Computed values

Compound & Symmetry & Theory & μ_spin(Ta) [μB] & μ_spin(Mn) [μB] \\
\hline
TaMn2 & P63/mmc & LDA & 0.00 & 0.00 \\